Calculated properties

* CrIn₂LiBr₆ (P2₁/c, no. 14): r²SCAN+U+rVV10 volume of the unit cell (20 atoms) 543.6 Å³
* K₂GeI₆ (I4/m, no. 87): SevenNet-l3i5 (machine-learned potential) unit cell volume 747.4 Å³, number of atoms in the cell 18, volume per atom 41.52 Å³
* SrCuMnSe3 (P21/m): DFT (PBEsol) volume of the unit cell (Z = 2) 254.1 Å³, volume per atom 21.17 Å³
* Ca₂BaP₂ (P-3m1, no. 164): DFT (PBEsol) unit cell volume 149.4 Å³, number of atoms in the cell 5, volume per atom 29.87 Å³